Simulation summary

Task: estimate the r2SCAN with HSE06 band edges result for an O_i center in Lu2WO6 [P212121].
Answer: number of singly occupied orbitals in the +2 charge state 0.00, number of singly occupied orbitals in the +1 charge state 1, number of singly occupied orbitals in the 0 charge state 0.00 and number of singly occupied orbitals in the -2 charge state 0.00